Calculated properties

PBEsol+D3(BJ) gives C$_5$H$_{10}$CdN$_4$O$_4$S$_2$ (P2$_1$2$_1$2$_1$, no. 19) (at 2 GPa) a cell volume per atom of 9.6 Å3/atom. r²SCAN+U gives Ca$_2$W$_3$O$_8$ (Cm, no. 8) a K$_0$ of 147 GPa. GGA-PBEsol predicts that Ba$_2$CuSi$_2$O$_7$ (P$\bar{4}$2$_1$m, no. 113) has a largest atomic spin magnetic moment of 0.615 μ_B. r²SCAN+DMFT at 600 K predicts that vanadium monoxide (P6$_3$/mmc, no. 194) (double counting: following, bands: r2scan, kelvin: 600) has a magnetic-ion share of the DMFT DOS at the gap edge where that share is smaller (0 if gapless or if a wide band sets the gap) of 93 %. r²SCAN+rVV10 predicts that Rb$_2$PaI$_2$Br$_4$ (I4/mmm, no. 139) has a formation energy relative to the convex hull of 15 meV atom⁻¹, a cohesive energy of the solid of 3.66 eV per atom, a density ρ of 4.59 g/cm^3 and a formation enthalpy with spin-orbit coupling of -1.727 eV per atom. r²SCAN gives Sc$_4$Ga$_5$Si$_2$ (P2/m, no. 10) a Sc 3d PDOS at E$_F$ (states/eV/Sc atom) of 0.69, a Ga 4s PDOS at E$_F$ (states/eV/Ga atom) of 0.047, a Ga 4p PDOS at E$_F$ (states/eV/Ga atom) of 0.29 and a Si 3p PDOS at E$_F$ (states/eV/Si atom) of 0.15. r²SCAN predicts that CrAsTe (Pca21) has an rms vibrational amplitude of chromium along a single axis at T = 298 K of 0.075 Å, an rms vibrational amplitude of arsenic along a single axis at T = 298 K of 0.079 Å and an rms vibrational amplitude of tellurium along a single axis at T = 298 K of 0.075 Å. r²SCAN+rVV10 predicts that F-43m AlSb(100) on P-4m2 InGaSb2(001) [zincblende (100)], fit 4 has a closest approach of atoms across the junction of 2.68 Å. DFT-LDA predicts that zinc-blende GaAs (F-43m) (+3.6% uniaxial strain along [111]) has a softest optical mode frequency at q = 0 (negative if unstable) of 255.3 cm⁻¹. r²SCAN gives Cu$_4$S$_2$Cl$_5$ (P$\bar{1}$, no. 2) an elastic stiffness constant C$_{44}$ of 11.7 GPa, an elastic stiffness constant C$_{55}$ of 13.1 GPa, an elastic stiffness constant C$_{66}$ of 4.1 GPa, an elastic stiffness constant C$_{14}$ of 4.2 GPa, an elastic stiffness constant C$_{15}$ of 4.6 GPa and an elastic stiffness constant C$_{16}$ of 3.3 GPa. r²SCAN+U predicts that V3O3(PO4) (R3m) has an electron eff. mass (ab plane) of 4.0 m_0 and a m$_e$* along c of 5.0 m_0. r²SCAN with HSE06 band edges predicts that a Ge antisite on the Sn site in ordered Sn$_{0.75}$Ge$_{0.25}$O$_2$ (Immm, no. 71) (site 4f at 0.25 0.5 0, in the growth that favours it most) has a ΔH$_f$ (E$_F$ = E$_{VBM}$ + E$_g$/2) of 0.16 eV. HISS+SOC gives YTi$_2$Ge$_4$ (Immm, no. 71) a calculated E$_{gap}$ of 0.00 eV. r²SCAN with HSE06's shift predicts that glassy 83.7SnO$_2$–9.9In$_2$O$_3$–6.4Ga$_2$O$_3$ (mol%) (remark: a learned potential made the glass) has a calculated Tauc band gap of 2.252 eV and a refractive index at 633 nm of 2.074. r²SCAN gives Na2AmO3 (C2/c) a cell volume per atom of 13.8 Å3/atom. HSE06 with spin–orbit coupling predicts that hole carriers in La$_3$AlO$_6$ (Cmc2$_1$, no. 36) has a peak τ-scaled power factor σS²/τ at 300 K of 8.6 ×10¹⁰ W/(m K² s), a peak τ-scaled power factor σS²/τ at 600 K of 12 ×10¹⁰ W/(m K² s) and a peak τ-scaled power factor σS²/τ at 900 K of 14 ×10¹⁰ W/(m K² s).